tetragonal FLiPbTe (space group P4/nmm) / PET-MAD-S 1.6 (machine-learned potential) / cell volume: 176.6 Å³ / number of atoms in the cell: 8
tetragonal AsHgK (space group P4/nmm) / r2SCAN meta-GGA / cell volume V: 168.7 Å³ / number of formula units Z: 2 / volume per atom: 28.11 Å³
orthorhombic B6Na3O13V (space group P2_12_12_1) / vdW-DF3-opt2 / volume of the unit cell: 970.6 Å³ / number of formula units Z: 4
tetragonal AgFeGa2Pt4 (space group P4/mmm) / DFT (PBEsol) (remark: not the ground state) / conventional cell volume (8 atoms): 116.7 Å³